NiIr2 (P-3m1), -1.5% (11-20) biaxial strain / HSE / mean atomic volume: 12.7 Å³ per atom
La4SiTe3 (I4/mmm) / r2SCAN+rVV10 / mean atomic volume: 33.0 Å³ per atom
FeGeTe3 (Cmc21), nonmagnetic calculation / r2SCAN+rVV10 / mean atomic volume: 25.0 Å³ per atom
Hg2Au4YLa5 (I4mm) / r²SCAN / mean atomic volume: 27.1 Å³ per atom
Tl3Ge2Br2Cl5 (I4/mmm) / r2SCAN+rVV10 / mean atomic volume: 29.2 Å³ per atom
TaLaBa2O6 (R-3) / r2SCAN+D3(BJ) / mean atomic volume: 16.1 Å³ per atom
Zn3FeHf4 (P4/mmm), nonmagnetic calculation / GGA-PBEsol / mean atomic volume: 16.6 Å³ per atom
Cu2LaO4 (Pmmm) / r2SCAN+U / mean atomic volume: 13.4 Å³ per atom
Zr4Sn2CN (P-3m1) / r²SCAN / mean atomic volume: 17.7 Å³ per atom
V2PaErO8 (I-4) / r²SCAN / mean atomic volume: 11.7 Å³ per atom
MgPb2S3 (Immm) / GGA-PBEsol / mean atomic volume: 23.1 Å³ per atom
Hg3BeSTe3 (Amm2) / GGA-PBEsol / mean atomic volume: 28.8 Å³ per atom
CdZnZrLu (I4/mmm) / PET-MAD-S 1.6 (machine-learned potential) / mean atomic volume: 21.3 Å³ per atom
Fe7PdPt4 (P-1) / GGA-PBEsol / mean atomic volume: 13.1 Å³ per atom
TiRu3B (Pm-3m) / r²SCAN / mean atomic volume: 13.1 Å³ per atom
C15H15I2NO4S2 (P-1) / r2SCAN+rVV10 / mean atomic volume: 11.1 Å³ per atom
AuPdNb6 (Pm-3) / r²SCAN / mean atomic volume: 17.5 Å³ per atom
NpTlNaCl6 (P-31c) / r2SCAN+rVV10 / mean atomic volume: 31.1 Å³ per atom
ZrVTiTaS8 (P2/m) / r2SCAN+D3(BJ) / mean atomic volume: 20.0 Å³ per atom
CrTb2N4 (P21/m) / r²SCAN / mean atomic volume: 13.4 Å³ per atom
Zn16IrLa2 (R3m) / r²SCAN / mean atomic volume: 16.2 Å³ per atom
In3MgBa (I-4m2), at 3 GPa / DFT-LDA / mean atomic volume: 25.9 Å³ per atom
ZrPd3Au2 (Cmmm) / HSE / mean atomic volume: 16.5 Å³ per atom
NbHfCSb (P63mc) / HSE / mean atomic volume: 16.4 Å³ per atom